DFT results

Fe$_3$AuAl$_4$ intermetallic (space group P4/mmm, no. 123) by DFT-r2SCAN => mean field temperature 1050 K
MgCrB$_4$ (magnesium chromium boride) (space group Pbam, no. 55) by DFT-r2SCAN => mean field temperature 1230 K, Curie Weiss temperature -1100 K